When tetragonal AgCa2In8 (space group No. 123) is calculated with r2SCAN, the optical dielectric constant (real part, 633 nm) is -23 and the absorptive part ε_2 of the complex permittivity for 633 nm light is 18. We ran r²SCAN+U+rVV10 on monoclinic Cl6CoInRb (space group No. 5) and found that its hull distance is 21 meV per atom and its ρ is 3.02 g/cm³.